| crystal | symmetry | method | result |
|---|---|---|---|
| Ba3Zn2Ge4 | C2/m | DFT (r2SCAN) | stiffness coefficient c11 82.7 GPa; stiffness coefficient c12 28.0 GPa; stiffness coefficient c13 22.1 GPa; stiffness coefficient c22 100 GPa; stiffness coefficient c23 23.9 GPa; stiffness coefficient c33 96.8 GPa |
| Bi6MgO7(PO4)2 | C2 | DFT (r2SCAN) | stiffness coefficient c11 102 GPa; stiffness coefficient c12 27.5 GPa; stiffness coefficient c13 35.9 GPa; stiffness coefficient c22 107 GPa; stiffness coefficient c23 28.1 GPa; stiffness coefficient c33 110 GPa |
| TiPt2Au | Pmmn | DFT (r2SCAN) | stiffness coefficient c44 71.1 GPa; stiffness coefficient c55 60.3 GPa; stiffness coefficient c66 48.6 GPa |
| MgSeO4 | Cmcm | DFT (r2SCAN) | stiffness coefficient c44 55.9 GPa; stiffness coefficient c55 49.5 GPa; stiffness coefficient c66 40.4 GPa |
| LiSiBO4 | I-4 | DFT (r2SCAN) | stiffness coefficient c11 195 GPa; stiffness coefficient c12 22.4 GPa; stiffness coefficient c13 77.3 GPa; stiffness coefficient c33 183 GPa; stiffness coefficient c44 92.1 GPa; stiffness coefficient c66 80.3 GPa |
| Tb(SO4)(OH) | P21/c | DFT (r2SCAN) | stiffness coefficient c46 -7.1 GPa |
| La6Mg23As | Fm-3m | DFT (r2SCAN) | stiffness coefficient c11 58.8 GPa; stiffness coefficient c12 31.5 GPa; stiffness coefficient c44 31.8 GPa |
| SrGa2Al4 | Cmmm | DFT (r2SCAN) | stiffness coefficient c11 88.8 GPa; stiffness coefficient c12 54.3 GPa; stiffness coefficient c13 28.8 GPa; stiffness coefficient c22 98.5 GPa; stiffness coefficient c23 61.3 GPa; stiffness coefficient c33 90.0 GPa |
| La5Zn3 | P4/mmm | DFT (r2SCAN) | stiffness coefficient c11 66.5 GPa; stiffness coefficient c12 24.1 GPa; stiffness coefficient c13 26.6 GPa; stiffness coefficient c33 49.7 GPa; stiffness coefficient c44 31.9 GPa; stiffness coefficient c66 25.8 GPa |
| La2PtSi3 | Fmmm | DFT (r2SCAN) | stiffness coefficient c44 56.2 GPa; stiffness coefficient c55 74.4 GPa; stiffness coefficient c66 57.7 GPa |
| Sc2AgIn | P4/mmm | DFT (r2SCAN) | stiffness coefficient c11 145 GPa; stiffness coefficient c12 26.0 GPa; stiffness coefficient c13 70.8 GPa; stiffness coefficient c33 99.3 GPa; stiffness coefficient c44 59.6 GPa; stiffness coefficient c66 17.9 GPa |
| GdCoGa5 | P4/mmm | DFT (r2SCAN) | stiffness coefficient c11 190 GPa; stiffness coefficient c12 39.1 GPa; stiffness coefficient c13 51.5 GPa; stiffness coefficient c33 187 GPa; stiffness coefficient c44 57.8 GPa; stiffness coefficient c66 56.1 GPa |
| LaV6Sn6 | P6/mmm | DFT (r2SCAN) | stiffness coefficient c11 145 GPa; stiffness coefficient c12 27.6 GPa; stiffness coefficient c13 40.2 GPa; stiffness coefficient c33 233 GPa; stiffness coefficient c44 72.3 GPa |
| MnScO3 | P21/c | r2SCAN+U | stiffness coefficient c11 257 GPa; stiffness coefficient c12 119 GPa; stiffness coefficient c13 73.6 GPa; stiffness coefficient c22 366 GPa; stiffness coefficient c23 110 GPa; stiffness coefficient c33 159 GPa |
| Ca2VIr3 | P63/mmc | DFT (r2SCAN) | stiffness coefficient c11 279 GPa; stiffness coefficient c12 104 GPa; stiffness coefficient c13 107 GPa; stiffness coefficient c33 242 GPa; stiffness coefficient c44 37.5 GPa |
| Y4RhIr2 | R-3m | DFT (r2SCAN) | stiffness coefficient c11 157 GPa; stiffness coefficient c12 75.2 GPa; stiffness coefficient c13 85.0 GPa; stiffness coefficient c33 138 GPa; stiffness coefficient c44 56.9 GPa; stiffness coefficient c14 19.1 GPa |